DFT (r2SCAN) gives CoAl3O6 (R3) a volume of the unit cell (hexagonal axes) of 255.3 Å³ and a number of formula units Z of 3.